Calculated properties

[SevenNet-l3i5 (machine-learned potential)] VNbCN in I4_1md, No. 109: unit cell volume (16 atoms) = 163.8 Å³
[r2SCAN+D3(BJ)] Ga4Se3S in Cm, No. 8: unit cell volume = 379.4 Å³, number of formula units Z = 2